DFT results

Compound	Space group	Functional	Conventional cell volume [Å³]	Number of formula units Z
MoNb2CN2	I4/mmm	DFT-PBEsol	125.5	2